Computed values

r2SCAN run on MnFeB₂ (space group Amm2, #38), +3% equibiaxial strain in (001) finished: density of states within about 0.2 eV of the Fermi energy = 0.329 states/eV per atom, avg. Fermi velocity vF = 4.300 10⁵ m/s, spin polarisation in the vicinity of the Fermi level = -14.33 %, maximum site-projected spin moment = 2.663 μ_B, energy difference ΔE with respect to the unstrained lattice = 23.71 meV per atom, average in-plane stress (tensile positive) = 14.71 GPa
r2SCAN with HSE06 band edges run on NdBi₂O₄Br (space group P4/mmm, #123), point defect Sn_{Bi}, in the growth regime where the defect forms most readily finished: midgap formation energy = 1.34 eV
HSE06 run on SrCu₂O₂ (space group I4₁/amd, #141) finished: theoretical band gap = 3.2 eV [expt.: band gap = 3.2 eV (p-type)]
r2SCAN run on V3Ni2Si (space group Fd-3m) finished: formation energy = -0.4 eV/atom
PBEsol run on Sn₂Ge₅Se₇ (space group R3̄m, #166) finished: atomic volume = 23 Å³/atom
r2SCAN run on H-lanthanum borate finished: C11 = 201 GPa, C12 = 98.7 GPa, C13 = 97.9 GPa, C22 = 249 GPa, C23 = 49.3 GPa, C33 = 158 GPa
r2SCAN+rVV10 with HSE06 band edges run on Ge₂SiS₄ (space group P2₁/c, #14), point defect Ge_{Si} finished: photoluminescence linewidth at room temperature for recombination of a valence-band hole with the defect in charge state -2 = 0.44 eV
r2SCAN+rVV10 run on C₂₄H₂₆N₄O₁₄ (space group P1̄, #2) finished: me* = 11.00 m_e